DFT results

* Au<sub>2</sub>AsP<sub>2</sub> [No. 12]: DFT-r2SCAN conventional cell volume 401.4 Å³, number of formula units Z 4
* Sc<sub>3</sub>Au<sub>2</sub>Ga<sub>4</sub> [No. 12]: DFT-PBEsol conventional cell volume (18 atoms) 318.7 Å³, volume per atom 17.71 Å³
* Ni<sub>2</sub>Ru<sub>3</sub> [No. 166]: MACE-MPA-0 (machine-learned potential) conventional cell volume (hexagonal axes, 15 atoms) 193.4 Å³, volume per atom 12.89 Å³
* LaAcAl<sub>2</sub>O<sub>6</sub> [No. 225]: DFT-r2SCAN conventional cell volume (40 atoms) 448.0 Å³, volume per atom 11.20 Å³
* Mg<sub>4</sub>SeTe<sub>3</sub> [No. 65]: GAM conventional cell volume 419.1 Å³, number of formula units Z 2
* Cs<sub>2</sub>CaSnO<sub>4</sub> [No. 1]: DFT-r2SCAN conventional cell volume (Z = 3) 424.3 Å³, volume per atom 17.68 Å³
* Sn2Ge6SeS3Te4 [Pm]: PET-OMat-S (machine-learned potential) conventional cell volume (16 atoms) 420.6 Å³
* NbRhSb [F-43m]: AM05 (remark: doubtful) conventional cell volume 231.6 Å³, number of formula units Z 4
* Al<sub>2</sub>GaInN<sub>4</sub> [I-4]: PBE+D3 conventional cell volume 191.6 Å³, number of formula units Z 2, volume per atom 11.98 Å³
* CrTiN<sub>2</sub> [No. 123]: SevenNet-0 (machine-learned potential) conventional cell volume (Z = 1) 37.34 Å³
* Ni<sub>9</sub>N [No. 139]: DFT-r2SCAN conventional cell volume (20 atoms) 205.2 Å³, volume per atom 10.26 Å³
* CuAg<sub>3</sub>Hg<sub>2</sub>Sn<sub>2</sub>S<sub>4</sub>Se<sub>4</sub> [No. 1]: PET-OMAD-S (machine-learned potential) conventional cell volume (16 atoms) 394.8 Å³
* Nb<sub>5</sub>W [No. 12]: DFT-PBEsol conventional cell volume 205.7 Å³, number of atoms in the cell 12, volume per atom 17.14 Å³
* Zr<sub>3</sub>Ta<sub>3</sub>SiGe<sub>2</sub> [No. 174]: DFT-r2SCAN conventional cell volume 164.7 Å³, number of formula units Z 1
* TiAgZnSn [No. 99]: GAM conventional cell volume 74.22 Å³, number of formula units Z 1
* AuGaO2 [R-3m]: MACE-MPA-0 (machine-learned potential) conventional cell volume (hexagonal axes) 151.7 Å³, number of formula units Z 3, volume per atom 12.64 Å³
* ZrRu4Al3 [P4/mmm]: DFT-r2SCAN conventional cell volume (Z = 1) 114.5 Å³
* MoSiC2 [P3m1]: PET-MAD-S 1.6 (machine-learned potential) conventional cell volume 46.39 Å³, number of formula units Z 1, volume per atom 11.60 Å³
* hexagonal PdTe: DFT-r2SCAN conventional cell volume (4 atoms) 87.92 Å³
* Zr2HfTiO8 [Immm]: DFT-PBEsol conventional cell volume 288.9 Å³, number of formula units Z 2
* NaCuIn<sub>2</sub>S<sub>4</sub> [No. 82]: DFT-HSE06 conventional cell volume (Z = 2) 383.7 Å³, volume per atom 23.98 Å³
* Hf5Mn2Bi [I4/mcm]: DFT-PBE conventional cell volume (Z = 4) 653.8 Å³
* Y<sub>3</sub>Ru [No. 62]: CHGNet 0.3.0 (machine-learned potential) conventional cell volume 430.3 Å³, number of atoms in the cell 16
* SiC [No. 51]: PW91 conventional cell volume 43.49 Å³, number of atoms in the cell 4
* CaF2-type CoSi<sub>2</sub>: GFN1-xTB (tight binding) conventional cell volume 164.1 Å³, number of formula units Z 4
* Hf3N4 [Fd-3m]: DFT-PBEsol conventional cell volume (Z = 8) 730.1 Å³
* Zn<sub>5</sub>Ga<sub>5</sub>SbAs<sub>4</sub>S<sub>5</sub> [No. 25]: DFT-r2SCAN conventional cell volume (20 atoms) 434.8 Å³, volume per atom 21.74 Å³
* ordered CsSrP<sub>0.5</sub>As<sub>0.5</sub> [No. 99]: DFT-r2SCAN conventional cell volume (6 atoms) 242.2 Å³, volume per atom 40.37 Å³
* Cs<sub>4</sub>NBr [No. 215]: DFT-PBEsol conventional cell volume 396.8 Å³, number of atoms in the cell 6
* LiNbRuIn [F-43m]: DFT-r2SCAN conventional cell volume 253.6 Å³, number of atoms in the cell 16, volume per atom 15.85 Å³
* Nb<sub>6</sub>PdHg [No. 200]: DFT (LDA) conventional cell volume 136.2 Å³, number of atoms in the cell 8
* WP [No. 109]: MACE-MPA-0 (machine-learned potential) conventional cell volume (8 atoms) 113.9 Å³